DFT results

crystal; symmetry; system; theory; remark; energy relative to the FM-initialized state [meV per Fe atom]
Fe2NiZnC; #123; up-up-down spin configuration; r²SCAN; doubtful; -9.816